[DFT-r2SCAN] La3Ni2N3P2 in #139, (100) surface plane, 5.7 Å thick film: E_vac − EF = 2.54 eV